Within AMSET without the carriers' screening of phonons (r²SCAN's bands fitted to HSE06's, with spin-orbit coupling), MgCd2ZnSb4 (magnesium cadmium zinc antimonide) [Pc] (temperature: 600, bands: hse06, carriers: holes, doping: 19) is found to have an AMSET-calculated hole mobility μh at 600 K of 114 cm² V⁻¹ s⁻¹, an AMSET hole mobility along the second-best axis at 600 K of 64 cm² V⁻¹ s⁻¹, a ratio of POP to total scattering rate for holes in the pristine crystal at T = 600 K of 97 %, an inverse hole lifetime due to polar phonons in the impurity-free crystal at 600 K of 45.7 per ps, a hole drift mobility μ computed using AMSET at a carrier density of 10¹⁹ cm⁻³ and 600 K of 97 cm² V⁻¹ s⁻¹ and an electrical conductivity σ computed with AMSET for 10¹⁹ cm⁻³ hole doping at 600 K of 155 S/cm.